Ag3BO3 (R-3c), electrons by HSE06 with spin–orbit coupling => Seebeck coefficient at 900 K and a carrier concentration of 1e+18 cm⁻³ -568 μV/K, Seebeck coefficient at 900 K and a carrier concentration of 1e+19 cm⁻³ -371 μV/K, Seebeck coefficient at 900 K and a carrier concentration of 1e+20 cm⁻³ -184 μV/K
monoclinic PtSe4 (P2_1/c), holes by HSE06 with spin–orbit coupling => Seebeck coefficient at 900 K and a carrier concentration of 1e+18 cm⁻³ -12 μV/K, Seebeck coefficient at 900 K and a carrier concentration of 1e+19 cm⁻³ -10 μV/K, Seebeck coefficient at 900 K and a carrier concentration of 1e+20 cm⁻³ 13 μV/K, Seebeck coefficient at 900 K and a carrier concentration of 1e+21 cm⁻³ 74 μV/K
beta-calcium pentafluoroaluminate, holes by HSE06 with spin–orbit coupling (remark: The holes are so heavy that they may hop rather than move in bands, which the calculation assumes) => Seebeck coefficient at 900 K and a carrier concentration of 1e+18 cm⁻³ 860 μV/K, Seebeck coefficient at 900 K and a carrier concentration of 1e+19 cm⁻³ 662 μV/K, Seebeck coefficient at 900 K and a carrier concentration of 1e+20 cm⁻³ 464 μV/K, Seebeck coefficient at 900 K and a carrier concentration of 1e+21 cm⁻³ 263 μV/K
Ba6Te5Se (C2/m), electrons by HSE06 with spin–orbit coupling => Seebeck coefficient at 900 K and a carrier concentration of 1e+18 cm⁻³ -627 μV/K, Seebeck coefficient at 900 K and a carrier concentration of 1e+19 cm⁻³ -429 μV/K, Seebeck coefficient at 900 K and a carrier concentration of 1e+20 cm⁻³ -235 μV/K, Seebeck coefficient at 900 K and a carrier concentration of 1e+21 cm⁻³ -79 μV/K
monoclinic ZnC4O4·2H2O (C2/c), holes by r2SCAN with spin–orbit coupling (remark: The holes are so heavy that they may hop rather than move in bands, which the calculation assumes) => Seebeck coefficient at 900 K and a carrier concentration of 1e+18 cm⁻³ 844 μV/K, Seebeck coefficient at 900 K and a carrier concentration of 1e+19 cm⁻³ 645 μV/K, Seebeck coefficient at 900 K and a carrier concentration of 1e+20 cm⁻³ 447 μV/K, Seebeck coefficient at 900 K and a carrier concentration of 1e+21 cm⁻³ 249 μV/K
tetragonal thorium nitride iodide (ThNI) (P4/nmm), holes by HSE06 with spin–orbit coupling => Seebeck coefficient at 900 K and a carrier concentration of 1e+18 cm⁻³ 655 μV/K, Seebeck coefficient at 900 K and a carrier concentration of 1e+19 cm⁻³ 459 μV/K, Seebeck coefficient at 900 K and a carrier concentration of 1e+20 cm⁻³ 280 μV/K, Seebeck coefficient at 900 K and a carrier concentration of 1e+21 cm⁻³ 171 μV/K
beta-tin(II) tetraborate, electrons by HSE06 with spin–orbit coupling => Seebeck coefficient at 900 K and a carrier concentration of 1e+18 cm⁻³ -586 μV/K, Seebeck coefficient at 900 K and a carrier concentration of 1e+19 cm⁻³ -388 μV/K, Seebeck coefficient at 900 K and a carrier concentration of 1e+20 cm⁻³ -200 μV/K, Seebeck coefficient at 900 K and a carrier concentration of 1e+21 cm⁻³ -53 μV/K
monoclinic Li2AlO(BO3) (P2_1/c), holes by r2SCAN with spin–orbit coupling (remark: The holes are so heavy that they may hop rather than move in bands, which the calculation assumes) => Seebeck coefficient at 900 K and a carrier concentration of 1e+18 cm⁻³ 841 μV/K, Seebeck coefficient at 900 K and a carrier concentration of 1e+19 cm⁻³ 642 μV/K, Seebeck coefficient at 900 K and a carrier concentration of 1e+20 cm⁻³ 444 μV/K, Seebeck coefficient at 900 K and a carrier concentration of 1e+21 cm⁻³ 243 μV/K
rhombohedral PrAlH6 (R-3m), holes by HSE06 => Seebeck coefficient at 900 K and a carrier concentration of 1e+18 cm⁻³ 766 μV/K, Seebeck coefficient at 900 K and a carrier concentration of 1e+19 cm⁻³ 568 μV/K, Seebeck coefficient at 900 K and a carrier concentration of 1e+20 cm⁻³ 372 μV/K, Seebeck coefficient at 900 K and a carrier concentration of 1e+21 cm⁻³ 192 μV/K
thenardite (disodium sulfate), holes by r2SCAN with spin–orbit coupling (remark: The holes are so heavy that they may hop rather than move in bands, which the calculation assumes) => Seebeck coefficient at 900 K and a carrier concentration of 1e+18 cm⁻³ 846 μV/K, Seebeck coefficient at 900 K and a carrier concentration of 1e+19 cm⁻³ 648 μV/K, Seebeck coefficient at 900 K and a carrier concentration of 1e+20 cm⁻³ 449 μV/K, Seebeck coefficient at 900 K and a carrier concentration of 1e+21 cm⁻³ 249 μV/K
orthorhombic CaYCuTe2Se (Cmcm), holes by r2SCAN with spin–orbit coupling (remark: The undoped crystal's own electrons and holes change the coefficient by 10 μV/K or more up to 10¹⁹ per cm³ at 900 K, and the second set's often at heavier doping and lower temperature too. Those values hang on the gap, and on giving electrons and holes the same relaxation time. r2SCAN usually makes a gap too narrow. HSE06 gives these bands a gap of 1.01 eV) => Seebeck coefficient at 900 K and a carrier concentration of 1e+18 cm⁻³ 232 μV/K, Seebeck coefficient at 900 K and a carrier concentration of 1e+19 cm⁻³ 394 μV/K, Seebeck coefficient at 900 K and a carrier concentration of 1e+20 cm⁻³ 225 μV/K, Seebeck coefficient at 900 K and a carrier concentration of 1e+21 cm⁻³ 91 μV/K
orthorhombic lithium indium disulfide, electrons by HSE06 with spin–orbit coupling => Seebeck coefficient at 900 K and a carrier concentration of 1e+18 cm⁻³ -499 μV/K, Seebeck coefficient at 900 K and a carrier concentration of 1e+19 cm⁻³ -303 μV/K, Seebeck coefficient at 900 K and a carrier concentration of 1e+20 cm⁻³ -131 μV/K
beta-silver vanadium trioxide (Cm), holes by r2SCAN with spin–orbit coupling (remark: The holes are so heavy that they may hop rather than move in bands, which the calculation assumes) => Seebeck coefficient at 900 K and a carrier concentration of 1e+18 cm⁻³ 816 μV/K, Seebeck coefficient at 900 K and a carrier concentration of 1e+19 cm⁻³ 624 μV/K, Seebeck coefficient at 900 K and a carrier concentration of 1e+20 cm⁻³ 426 μV/K, Seebeck coefficient at 900 K and a carrier concentration of 1e+21 cm⁻³ 226 μV/K
CaAu2F12 (P-4m2), electrons by HSE06 with spin–orbit coupling => Seebeck coefficient at 900 K and a carrier concentration of 1e+18 cm⁻³ -761 μV/K, Seebeck coefficient at 900 K and a carrier concentration of 1e+19 cm⁻³ -562 μV/K, Seebeck coefficient at 900 K and a carrier concentration of 1e+20 cm⁻³ -366 μV/K, Seebeck coefficient at 900 K and a carrier concentration of 1e+21 cm⁻³ -179 μV/K
orthorhombic Cs(NH3)NH2 (Pnma), holes by HSE06 with spin–orbit coupling (remark: The holes are so heavy that they may hop rather than move in bands, which the calculation assumes) => Seebeck coefficient at 900 K and a carrier concentration of 1e+18 cm⁻³ 815 μV/K, Seebeck coefficient at 900 K and a carrier concentration of 1e+19 cm⁻³ 617 μV/K, Seebeck coefficient at 900 K and a carrier concentration of 1e+20 cm⁻³ 418 μV/K, Seebeck coefficient at 900 K and a carrier concentration of 1e+21 cm⁻³ 214 μV/K
inverse spinel magnesium gallium oxide (Imma), electrons by HSE06 with spin–orbit coupling => Seebeck coefficient at 900 K and a carrier concentration of 1e+18 cm⁻³ -478 μV/K, Seebeck coefficient at 900 K and a carrier concentration of 1e+19 cm⁻³ -283 μV/K, Seebeck coefficient at 900 K and a carrier concentration of 1e+20 cm⁻³ -114 μV/K